Simulation summary

1. HfWO5 (space group I4mm): PET-OMAD-S+D3(BJ) (machine-learned potential) unit-cell volume 266.1 Å³, number of formula units Z 2